First-principles data

Within r²SCAN, TiPd5In2 in I4/mmm is found to have a K0 of 158 GPa.
Cu₂YLaO₂S₂ in P4mm, #99 was studied in r²SCAN, where its copper electric field gradient (Vzz) equals -1.08 ×10²¹ V/m², its asymmetry parameter of the electric field gradient at Cu equals 0.36, its magnitude of e²qQ/h at the Cu site equals 5.72 MHz, its highest pure quadrupole resonance frequency of copper equals 2.92 MHz, its oxygen electric field gradient (Vzz) equals -1.48 ×10²¹ V/m² and its asymmetry parameter of the electric field gradient at O equals 0.38.
Within r²SCAN+rVV10, VCrMn₂Te₆ in R3, #146 is found to have an electronic density of states N(EF) with SO coupling of 0.34 per eV per atom.
AlCrO3 in P63/mmc was studied in r²SCAN, where its K0 equals 232 GPa.
amorphous Hf33La30Al29Si8 oxide was studied in r²SCAN with HSE06's shift (remark: a learned potential made the glass), where its computed E_Tauc equals 5.819 eV and its n(633 nm) equals 1.930.
Within r²SCAN+rVV10, glassy Ta₀.₅₈Ge₀.₃Zr₀.₁₂O₂.₂₉ (remark: a learned potential made the glass) is found to have a k_min(300 K) in the Cahill-Pohl model of 0.72 W m⁻¹ K⁻¹, a Cahill-Pohl minimum thermal conductivity at high temperature of 0.77 W m⁻¹ K⁻¹, a longitudinal sound velocity of 3.85 km s⁻¹ and a shear-wave velocity VS of 2.15 km s⁻¹.
Within PBE0, iseite (Mo₃Mn₂O₈) is found to have a net magnetic moment μ of 0.00 μ_B/atom.
Within r²SCAN, RuMnTiHf in P4mm, #99 is found to have a lowest zone-center optical phonon frequency (negative if imaginary) of 123.9 cm-1.
Sn₂LiN₃ in Cmc2₁, #36 was studied in r²SCAN, where its E_f equals -0.12 eV per atom.
Al5AsSb4 in R3m (+0.75% shear strain between [0001] and [11-20]) was studied in HSE06, where its lowest zone-center optical phonon frequency (negative if imaginary) equals 40.96 cm-1.
Within r²SCAN+rVV10, WO₂F₂ in Cmcm, #63 is found to have a W-projected mean phonon frequency of 206 cm-1, an O-projected mean phonon frequency of 496 cm-1 and a F-projected mean phonon frequency of 352 cm-1.
AgF₂ in Cmce, #64 was studied in r²SCAN+rVV10, where its E_hull equals 0.0 meV/atom, its crystal binding energy relative to isolated atoms equals 2.99 eV per atom and its density equals 5.95 g/cm³. When AgF2 (Pbca) is measured, the density is 5.942 g/cm³ (293 K).
Within r²SCAN + spin-orbit coupling, p-type carriers in rock-salt BiLa (remark: The undoped crystal's own electrons and holes change the coefficient by 10 μV/K or more up to 10²⁰ per cm³ at 300 K, up to 10²⁰ at 600 K and up to 10²¹ at 900 K, and the second set's often at heavier doping and lower temperature too. Those values, of which some even have their sign reversed, hang on the overlap, and on giving electrons and holes the same relaxation time. r2SCAN can close a real gap. HSE06 gives these bands no gap) is found to have a Seebeck coefficient S at T = 300 K and doping concentration 1e+18 cm⁻³ of -11 uV/K, a Seebeck coefficient S at T = 300 K and doping concentration 1e+19 cm⁻³ of -11 uV/K, a Seebeck coefficient S at T = 300 K and doping concentration 1e+20 cm⁻³ of -9 uV/K and a Seebeck coefficient S at T = 300 K and doping concentration 1e+21 cm⁻³ of 32 uV/K.
the Hg₀.₁₂₅Mg₀.₈₇₅S₀.₄₃₇₅Se₀.₅₆₂₅/Zn₀.₂₅Cd₀.₁₈₇₅Mg₀.₅₆₂₅Se interface on InP(001) was studied in HSE06 + spin-orbit coupling, where its band offset CBM(Zn₀.₂₅Cd₀.₁₈₇₅Mg₀.₅₆₂₅Se) − CBM(Hg₀.₁₂₅Mg₀.₈₇₅S₀.₄₃₇₅Se₀.₅₆₂₅) equals 0.097 eV, its band offset VBM(Hg₀.₁₂₅Mg₀.₈₇₅S₀.₄₃₇₅Se₀.₅₆₂₅) − VBM(Zn₀.₂₅Cd₀.₁₈₇₅Mg₀.₅₆₂₅Se) equals -0.264 eV, its computed energy gap of Hg₀.₁₂₅Mg₀.₈₇₅S₀.₄₃₇₅Se₀.₅₆₂₅ equals 2.865 eV and its computed energy gap of Zn₀.₂₅Cd₀.₁₈₇₅Mg₀.₅₆₂₅Se equals 2.698 eV.
Within r²SCAN+U, SnTiCrO₆ in P4₂nm, #102 is found to have a magnetization of 0.24 T.
Ga₂Au₂HfSr in P6̄m2, #187 was studied in r²SCAN, where its c-axis resistivity–mean free path product equals 27.18 10⁻¹⁶ Ω m².
Within LDA, Hf2C in Fd-3m (remark: doubtful: it includes the strain energy of another functional's geometry) is found to have an E_f of -0.75 eV per atom.
Within HSE06, Cu at an interstitial site in Ag₇PS₆ in P2₁3, #198 is found to have a donor level (+1/0) above Ev of 1.95 eV and a donor level (+1/0) below Ec of 0.01 eV.
Within r²SCAN, MgB₂S₄O₁₆ in C2/c, #15 is found to have a mean Mg Bader volume of 4.7 Å³, a mean B Bader volume of 1.1 Å³, a mean S Bader volume of 3.5 Å³ and a mean O Bader volume of 15.6 Å³.
Tl4SbBi3 in P-43m (on the lattice of In4SbBi3) was studied in HSE12s (remark: without LO-TO splitting), where its highest Γ-point phonon frequency equals 148 cm-1.
Within r²SCAN, Ca4Ni3Cu in Pmm2 is found to have a K0 of 45 GPa.
Ga₂CuHf in Cmcm, #63 was studied in PET-MAD-S 1.6 (machine-learned potential) (remark: without LO-TO splitting), where its highest Γ-point phonon frequency equals 261 cm-1.
Within r²SCAN, AuAsO₄ in C2/c, #15 is found to have a V/N of 15.3 Å3/atom.
SnAlGaTa₅ in Fmmm, #69 was studied in r²SCAN, where its V/N equals 17.4 Å3/atom.